DFT results

HSE06+D3 run on scandium oxyiodide (space group P4/nmm, tetragonal) finished: net moment per formula unit = 0.00 μB
vdW-DF-cx run on Sb2Te5 (space group R-3m) finished: magnetic moment = 0.00 μB per formula unit
r2SCAN+rVV10 run on CsGaAs4 (space group Pnma, orthorhombic) finished: magnetic moment = 0.00 μB/formula unit
DFT-r2SCAN run on Ca2Rh2Be (space group C2/c, monoclinic) finished: magnetic moment per formula unit = 0.00 μB
r2SCAN-L run on WCl4 (space group C2/m) finished: total magnetic moment per formula unit = 0.00 μB
r2SCAN+rVV10 run on Mg2GaSbN4 (space group Pc, monoclinic) finished: total magnetic moment per formula unit = 0.00 μB
r2SCAN+rVV10 run on barium monogermanide (space group Cmcm, orthorhombic) finished: total spin moment per formula unit = 0.00 μB
DFT-HSE06 run on CrIr3 (space group Pm-3m, cubic) (remark: doubtful) finished: total magnetic moment per formula unit = 1.34 μB